ZnHf2Ge4 in Cmcm by DFT-r2SCAN => CIELAB lightness L* 79, CIE a* 1, CIE b* 3, chroma C* 3
GaK3S3 in P2_1/c by DFT-r2SCAN => high-frequency relative permittivity 3.40, lowest zone-centre optical mode frequency 25 cm⁻¹, maximum phonon frequency ω_max at Γ (with NAC) 386 cm⁻¹, average frequency ω_avg of the polar lattice vibrations 60 cm⁻¹
HfTiSe2Te2 in P-3m1 by rev-vdW-DF2 => formation energy from the elements -1.03 eV/atom
CrSr3N3 in P6_3/m by DFT-r2SCAN => rate of change of the top mode's frequency with pressure 4.0 cm-1/GPa, Gruneisen parameter of the highest phonon mode 0.24, γ_min for phonon modes with ω ≥ 50 cm-1 0.24, bulk modulus B 50 GPa